DFT results

Crystal  Symmetry  System  Method  Remark  Result
Li₂SnS₃  #15  -  r2SCAN meta-GGA  -  bulk modulus 46 GPa
CaCuAs  #194  -  HSE06 with spin–orbit coupling  -  undoped Seebeck coefficient at 300 K 440 μV/K; undoped Seebeck coefficient at 600 K 197 μV/K; undoped Seebeck coefficient at 900 K 133 μV/K
ZrNbTe₄  #12  -  r2SCAN meta-GGA  -  modulus of elasticity in shear 17 GPa; elastic modulus 40 GPa
CaZn(TeO₃)₂  #15  -  r²SCAN+rVV10  -  volume per atom 16.9 Å³/atom
sulfurous anhydride  #41  at p = 3 GPa  PET-OMAD-S+D3(BJ) (machine-learned potential)  -  frequency of the lowest Γ-point optical mode (negative values denote imaginary frequencies) 79.37 cm⁻¹
Ta2Ni on AlGaAs2(110)  -  -  r2SCAN meta-GGA  -  γ_int 1.04 J/m2
In₃Ga₂Al₂As₇  #160  -  r2SCAN meta-GGA  -  calculated density 5.002 g/cm³; mean nearest-neighbor separation 2.492 Å; unit-cell parameter a 4.141 Å; cell parameter along the c axis 71.23 Å; average distance from the As site to its 4 nearest neighbors 2.540 Å
Zr₂Zn₃Al₃  #47  -  r2SCAN meta-GGA  -  free-carrier plasma frequency 5.04 eV; Fermi velocity vF (rms) 7.66 ×10⁵ m/s; interconnect figure of merit ρλ 15.9 ×10⁻¹⁶ Ω m²; smallest principal plasma frequency 4.74 eV; largest intraband plasma frequency 5.18 eV; ρλ product along the best axis 14.8 ×10⁻¹⁶ Ω m²
RhPd₄  #87  -  r2SCAN meta-GGA  -  modulus of elasticity in shear 79 GPa; elastic modulus 209 GPa
Ga₂Ti₂O₇  #14  -  r2SCAN meta-GGA  -  electron effective mass for density of states calculations 6.9 mₑ; effective DOS Nc (T = 300 K) 4.6e+20 cm⁻³; energy difference between the first and second conduction bands 0.04 eV; hole effective mass mh* 1.8 mₑ; density of states effective mass of holes 2.4 mₑ; effective DOS Nv (T = 300 K) 9.1e+19 cm⁻³
3C-SiC  F-43m  vacancy of C next to a vacancy of C  HSE06 hybrid DFT  shallow levels aren't counted  highest stable charge state 4 e; lowest stable charge state q_min 0 e
Hf2ZrN4  Cmcm  -  r²SCAN with spin–orbit coupling  The undoped crystal's own electrons and holes change the coefficient by 10 μV/K or more up to 10¹⁸ per cm³ at 300 K, up to 10¹⁹ at 600 K and up to 10²⁰ at 900 K, and the second set's often at heavier doping and lower temperature too. Those values, of which some even have their sign reversed, hang on the gap, and on giving electrons and holes the same relaxation time. r2SCAN usually makes a gap too narrow. HSE06 gives these bands a gap of 0.72 eV  undoped electrical conductivity over relaxation time along the a axis at 300 K 0.018 ×10¹⁸ per Ω m s; undoped electrical conductivity over relaxation time along the a axis at 600 K 0.56 ×10¹⁸ per Ω m s; undoped electrical conductivity over relaxation time along the a axis at 900 K 2.2 ×10¹⁸ per Ω m s; intrinsic b-axis conductivity normalised by the relaxation time τ at 300 K 0.014 ×10¹⁸ per Ω m s; intrinsic b-axis conductivity normalised by the relaxation time τ at 600 K 0.37 ×10¹⁸ per Ω m s; intrinsic b-axis conductivity normalised by the relaxation time τ at 900 K 1.4 ×10¹⁸ per Ω m s
melt-quenched amorphous Ga₂₄Ge₃₄Se₄₂  -  -  r²SCAN+rVV10  a learned potential made the glass; this method failed its lab check; its conductivities tend to be low  κAF(300 K) 0.258 W/m-K; 300 K thermal diffusivity 0.165 mm²/s
Ga₂Al₄O₉  #12  -  r2SCAN meta-GGA  -  formation energy from the elements -2.89 eV per atom
Sc₄CNSe₂  #10  -  r2SCAN meta-GGA  -  elastic stiffness constant C46 7.6 GPa
NaNdSiS₄  #11  -  r2SCAN meta-GGA  4f levels left out  ΔE_hull 0.0 meV/atom; calculated density 3.28 g/cm³